Simulation summary

RhEuTeO6 (P-31c) / r²SCAN / 5d-projected local density of states at the Fermi level per eV per europium atom: 0.015 / 4f-projected local density of states at the Fermi level per eV per europium atom: 1.63 / 4d-projected local density of states at the Fermi level per eV per rhodium atom: 0.81 / 5s-projected local density of states at the Fermi level per eV per tellurium atom: 0.004 / 5p-projected local density of states at the Fermi level per eV per tellurium atom: 0.011 / 2p-projected local density of states at the Fermi level per eV per oxygen atom: 0.10